crystal	symmetry	theory	result
CoNi8	I4/mmm, #139	r2SCAN	density ρ 9.13 g/cm^3
Sr5Ag	C2/m, #12	r2SCAN	EFG asymmetry (Ag) 0.04
La8Sb4AsSe3	R-3m	r²SCAN+rVV10	unscreened plasma frequency 3.54 eV; √⟨v_F²⟩ 6.38 ×10⁵ m/s; bulk resistivity × electron mean free path 25.4 ×10⁻¹⁶ Ω m²; smallest principal plasma frequency 3.51 eV; ħω_p (max) 3.60 eV; ρλ product along the best axis 25.2 ×10⁻¹⁶ Ω m²
ordered Mg2RhGe0.5Si0.5	P-6m2, #187	r2SCAN	3p-projected electron count per Si site in the occupied bands 3.5; normalized first moment of the occupied Si 3p projected density of states about E_F -3.27 eV